DFT results

compound	symmetry	case	functional	remark	result
Cu2ZnSiO4	C2/m, monoclinic	-	HSE12	-	computed smallest valence-to-conduction band gap at the same k-point 3.571 eV
AgAsO4	C2/c, monoclinic	at T = 300 K	r²SCAN	-	phonon frequency at which cumulative κ_lat reaches 50% of the total 52 cm^-1; phonon frequency at which cumulative κ_lat reaches 90% of the total 179 cm^-1
Ba3Ga2N4	Pnna, orthorhombic	electron transport	r2SCAN + SOC	-	Seebeck coefficient at 600 K and a carrier concentration of 1e+18 cm⁻³ -478 uV/K; Seebeck coefficient at 600 K and a carrier concentration of 1e+19 cm⁻³ -283 uV/K; Seebeck coefficient at 600 K and a carrier concentration of 1e+20 cm⁻³ -116 uV/K; Seebeck coefficient at 600 K and a carrier concentration of 1e+21 cm⁻³ -14 uV/K
ZrAu2Al2	F-43m	-	r²SCAN	-	formation energy -0.46 eV/atom
Ba2Ni5Ge4	C2/m, monoclinic	-	r²SCAN	-	5p orbital population per Ba atom (occupied states) 6.0; centroid of the occupied Ba 5p PDOS (EF = 0) -13.78 eV; 3d orbital population per Ni atom (occupied states) 8.9; centroid of the occupied Ni 3d PDOS (EF = 0) -2.06 eV; 4s orbital population per Ge atom (occupied states) 1.6; centroid of the occupied Ge 4s PDOS (EF = 0) -8.91 eV
Ti8C3N4	C2/m, monoclinic	-	HISS	-	N(E) within ~0.4 eV of EF 0.216 states/eV per atom
BaB2S4	Cc	electrons	HSE06 + SOC	-	Seebeck coefficient at 300 K and a carrier concentration of 1e+18 cm⁻³ -576 uV/K; Seebeck coefficient at 300 K and a carrier concentration of 1e+19 cm⁻³ -379 uV/K; Seebeck coefficient at 300 K and a carrier concentration of 1e+20 cm⁻³ -186 uV/K; Seebeck coefficient at 300 K and a carrier concentration of 1e+21 cm⁻³ -36 uV/K
NpNi2	R-3m, rhombohedral	under uniaxial strain of +1.5% in the [0001] direction, other dimensions fixed	r²SCAN	doubtful: the result may have an error that comes from the set-up or the analysis	highest spin magnetic moment among all atomic sites 3.349 μ_B
KDyMo2O8	Pbcn	-	HSE	4f levels left out	computed minimum direct energy gap 5.01 eV
RbSnBi	C2221, orthorhombic	(010) face	r²SCAN	-	surface energy per unit area 0.18 J/m^2
Hf2TaWSi2	Pmn21, orthorhombic	-	r²SCAN	-	N(E) within ~0.4 eV of EF 0.239 states/eV per atom
Ba2SrTi2O7	I4/mmm, tetragonal	holes in the valence band	r2SCAN + SOC	-	Seebeck coefficient at 300 K and a carrier concentration of 1e+18 cm⁻³ 793 uV/K; Seebeck coefficient at 300 K and a carrier concentration of 1e+19 cm⁻³ 594 uV/K; Seebeck coefficient at 300 K and a carrier concentration of 1e+20 cm⁻³ 396 uV/K; Seebeck coefficient at 300 K and a carrier concentration of 1e+21 cm⁻³ 198 uV/K